Computed values

r2SCAN+rVV10 run on ZnMnAl4Se8 (space group P-4) finished: ratio of bulk to shear moduli (K/G) = 1.79, vl = 4.29 km/s, transverse speed of sound = 2.42 km/s, mean acoustic wave velocity = 2.70 km/s, Debye characteristic temperature = 278 K, theoretical minimum κL = 0.61 W m⁻¹ K⁻¹
DFT (r2SCAN) run on Rh4Tb5Ge10 (space group P4/mbm) finished: density of electronic states at εF = 0.35 per eV per atom
r2SCAN+DMFT at 600 K with a fixed double counting run on Al2Co4MnSc (space group P4/mmm), double counting: fixed, bands: r2scan, kelvin: 600 finished: relative change in resistivity for a tenfold reduction in the assumed scattering rate = 34 %, electronic contribution to the thermal conductivity of the paramagnetic phase at 600 K (DMFT) = 6.0 W m⁻¹ K⁻¹
DFT (PBEsol) run on Ga2Ni2YMg (space group P-3m1) finished: ρ(300 K) = 25.3 μΩ-cm